First-principles data

Compound; Space group; Theory; High-frequency dielectric constant with the band gap corrected to the HSE06 value; Static relative permittivity ε_r with the bandgap opened to match HSE06
WLi2S4; I-42m; PBEsol, with the gap widened to HSE06's; 4.0; 5.2
InGeO3; P-31m; PBEsol, with the gap widened to HSE06's; 3.8; 9.2